DFT results

Within rigid-ion Morse (force field), wurtzite MgO (P63mc) is found to have a unit cell volume (Z = 2) of 48.24 Å³.
Sn1 Ti3 (Pm-3m) was studied in MACE-MPA-0 (machine-learned potential), where its unit cell volume (4 atoms) equals 72.00 Å³.
delta-WN was studied in optB88-vdW, where its unit cell volume equals 20.65 Å³ and its number of atoms in the cell equals 2.
Within HSE, Ba1 Br1 H1 O1 (P63mc) is found to have a unit cell volume (8 atoms) of 191.7 Å³ and a volume per atom of 23.96 Å³.